Calculated properties

1. CaRhGa₆ [#123]: DFT-r2SCAN real dielectric function ε1(633 nm) -2.7, imaginary permittivity ε″ at 633 nm 22